BaPd$_8$As$_4$ (space group I4/m, #87) / DFT-r2SCAN / elastic constant (C11) 143 GPa / elastic constant (C12) 113 GPa / elastic constant (C13) 92.8 GPa / elastic constant (C33) 139 GPa / elastic constant (C44) 34.5 GPa / elastic constant (C66) 26.3 GPa
K2NaBP2 (space group C2/m) / r2SCAN+rVV10 / elastic constant (C44) 11.3 GPa / elastic constant (C55) 15.7 GPa / elastic constant (C66) 7.1 GPa / elastic constant (C15) 0.1 GPa / elastic constant (C25) 2.7 GPa / elastic constant (C35) -4.3 GPa
AgSn2Sb3 (space group Cc) / r2SCAN+rVV10 / elastic constant (C11) 74.4 GPa / elastic constant (C12) 34.3 GPa / elastic constant (C13) 30.0 GPa / elastic constant (C22) 76.9 GPa / elastic constant (C23) 31.3 GPa / elastic constant (C33) 80.4 GPa
LiCo5S8 (space group F-43m) / DFT-r2SCAN / elastic constant (C11) 150 GPa / elastic constant (C12) 72.0 GPa / elastic constant (C44) 41.3 GPa
Cu$_3$Nb$_2$O$_8$ (space group P-1, #2) / DFT-r2SCAN / elastic constant (C44) 49.9 GPa / elastic constant (C55) 73.0 GPa / elastic constant (C66) 65.9 GPa / elastic constant (C14) 3.9 GPa / elastic constant (C15) -53.5 GPa / elastic constant (C16) 29.2 GPa
AlCrTe4 (space group P2/m) / r2SCAN+rVV10 / elastic constant (C11) 45.7 GPa / elastic constant (C12) 24.4 GPa / elastic constant (C13) 31.8 GPa / elastic constant (C22) 62.7 GPa / elastic constant (C23) 36.9 GPa / elastic constant (C33) 49.9 GPa
SrAu$_3$Ga$_3$ (space group Pmmn, #59) / DFT-r2SCAN / elastic constant (C44) 18.1 GPa / elastic constant (C55) 20.0 GPa / elastic constant (C66) 42.4 GPa
Li$_4$PbO$_4$ (space group Cmcm, #63) / DFT-r2SCAN / elastic constant (C44) 42.8 GPa / elastic constant (C55) 40.8 GPa / elastic constant (C66) 43.5 GPa